Calculated properties

SbTeBr [P3m1] by HSE => theoretical minimum direct energy gap 1.28 eV
Fe$_{0.5}$Cd$_{0.5}$Pt [#123], random mixed crystal by r²SCAN => cell volume per atom 15.6 Å^3/atom
ordered LiI$_{0.8}$Br$_{0.2}$ [#156] by r²SCAN+rVV10 => cell volume per atom 30.5 Å^3/atom
FrGd$_2$CuS$_4$ [#63] by r²SCAN+rVV10 => largest spin magnetic moment in an atom-centered sphere 6.96 μB, total energy of the lowest non-AM ordering minus that of the lowest AM ordering -3.5 meV per magnetic atom
SbOBr [C2/m] by r²SCAN+rVV10 => magnitude of the O quadrupole coupling constant 4.86 MHz, max. NQR freq. (O) 1.43 MHz, bromine electric field gradient (V$_{zz}$) 36.8 ×10²¹ V/m², EFG asymmetry parameter η at the Br site 0.12, magnitude of the Br quadrupole coupling constant 274 MHz, max. NQR freq. (Br) 138 MHz
ScWFe$_4$ [#216] by r²SCAN + spin-orbit coupling => magnetic polarization J (spin only) 1.13 T
ZnO(10$\bar{1}$0) with a NdBO$_3$(101) overlayer by r²SCAN+rVV10 => interface separation energy 1.24 J/m2, closest atomic contact across the interface 2.01 Å, dipole-induced potential shift at the interface -0.478 eV
Y$_2$CrZnAs$_2$O$_2$ [#115] by r²SCAN => plasma energy ħω_p 1.60 eV, Fermi-surface rms average of v$_F$ 3.10 ×10⁵ m/s, electrical resistivity times electron MFP 63.5 ×10⁻¹⁶ Ω m², minimum unscreened plasma frequency 0.36 eV, largest intraband plasma frequency 1.94 eV, best-axis ρλ 43.1 ×10⁻¹⁶ Ω m²
FrFe(CO$_3$)$_2$ [#148] by r²SCAN+U shifted to the HSE06 gap => n$_{⊥c}$ (λ = 589 nm) 1.87, RI at 589 nm (along c) 1.65
CuV$_2$O$_6$ [#2] by r²SCAN+U => bulk modulus 39 GPa
TaRhCoZn [#119], at 5 gigapascals by r²SCAN (remark: without LO-TO splitting) => highest Γ-point phonon frequency 241 cm^-1
Ni$_8$Cu(110) [#139], 15.6 Å thick by GGA-PBEsol => surface energy per unit area 2.67 J/m2
C$_{20}$H$_{20}$S$_2$ [#2] by r²SCAN+rVV10 => density of states effective mass for electrons 5.1 m_0, 300 K effective density of conduction-band states N$_C$ 2.9e+20 per cm³, energy separation to the next conduction band 0.63 eV, hole effective mass 4.5 m_0, valence-band density-of-states effective mass 6.9 m_0, valence-band effective DOS at room temperature 4.6e+20 per cm³
La2CuGaSe5 [Cmc21], Cu vacancy by r²SCAN+rVV10 with HSE06 band edges => acceptor ionization energy (0/-) 0.03 eV, acceptor level (0/-) below E$_c$ 1.37 eV
Ru$_3$P$_4$ [#31] by r²SCAN+rVV10 => net magnetization 0.00 μB per atom
SrAl2S2Se2 [Cccm] by SG4 => direction-averaged hole mass m$_h$ (harmonic mean) 0.741 m_0
HfSnO$_4$ [#12] by r²SCAN+D3(BJ)-ATM => theoretical E$_{gap}$ 3.49 eV
Fe$_5$Co$_3$B$_8$ [#6], neutral Fe vacancy (site 3 of 5), relative to the pure elements, supercell of 32 atoms by MACE-MPA-0 (machine-learned potential) => E$_{form}$ 1.69 eV
Ba3(AsO4)2 [R-3m] by HSE => theoretical minimum direct energy gap 6.49 eV, theoretical band gap in the presence of spin-orbit coupling 6.27 eV
PrCd(110) with a Co$_2$FeAl(110) overlayer by r²SCAN+rVV10 => interface separation energy 2.88 J/m2, closest atomic contact across the interface 2.72 Å, work function of Co$_2$FeAl minus that of PrCd 1.34 eV
Ni(NH$_3$)$_2$Cl$_2$ [#12] by HSE => theoretical minimum direct energy gap 4.38 eV
CaNiSb [#109] by r²SCAN => absorption cross section per unit volume of a small sphere in water from 400 to 700 nm 31 μm²/μm³, absorption cross section per unit volume of a small sphere in water from 700 to 1350 nm 7.9 μm²/μm³
CaCuRhF6 [P42nm] by r²SCAN => calcium electric field gradient (V$_{zz}$) 2.24 ×10²¹ V/m², EFG asymmetry parameter η at the Ca site 0.08, magnitude of the Ca quadrupole coupling constant 2.21 MHz, max. NQR freq. (Ca) 0.473 MHz, copper electric field gradient (V$_{zz}$) 1.02 ×10²¹ V/m², EFG asymmetry parameter η at the Cu site 0.87
α-Sr$_2$V$_2$O$_7$ [#2] by r²SCAN => Raman shift of the strongest line 924 cm^-1, area percentage of the strongest Raman peak 20, scattering efficiency of the strongest Raman line 160 ×10⁻⁹ per cm per sr, combined scattering efficiency of all Raman-active modes 800 ×10⁻⁹ per cm per sr, mean optical dielectric constant 3.42
TaFeIrPt [#47] by r²SCAN => number of 5d electrons per platinum atom in filled states 8.8, mean energy of the filled platinum 5d states measured from the Fermi level -4.68 eV
SnSb$_2$Te$_3$ [#164] by r²SCAN+rVV10 => density 6.47 g cm⁻³, ΔE vs. competing phases 23 meV/atom, crystal binding energy relative to isolated atoms 2.91 eV per atom, D(E$_F$) 0.50 per eV per atom
Sr2NiAsO6 [Fm-3m] by r²SCAN+U => slope of ln(magnetic moment) vs. ln(volume) 0.06, incompressibility K 141 GPa
monoclinic CuTaTe2 [P21/m, no. 11] by r²SCAN => CIE L* 68, a* -1, colour coordinate b* -4, CIELAB chroma 4
CaNi4Si6 [I-42m] by r²SCAN => calcium electric field gradient (V$_{zz}$) 4.02 ×10²¹ V/m², EFG asymmetry parameter η at the Ca site 0.00, magnitude of the Ca quadrupole coupling constant 3.96 MHz, max. NQR freq. (Ca) 0.849 MHz, nickel electric field gradient (V$_{zz}$) -1.57 ×10²¹ V/m², EFG asymmetry parameter η at the Ni site 0.76
Sr3MgFe2O9 [P-3m1], -1.5% biaxial strain in the (0001) plane by SOGGA11 => direction-averaged hole mass m$_h$ (harmonic mean) 1.290 m_0, largest local spin magnetic moment μ$_{spin}$ 2.156 μB
BaAu$_2$In [#166] by r²SCAN => absorption cross section per unit volume of a small sphere in water from 400 to 700 nm 30 μm²/μm³, absorption cross section per unit volume of a small sphere in water from 700 to 1350 nm 4.9 μm²/μm³
Sr$_3$Pt$_2$ [#148] by r²SCAN => optical dielectric constant (real part, 633 nm) 0.29, imaginary part of the relative permittivity at 633 nm 10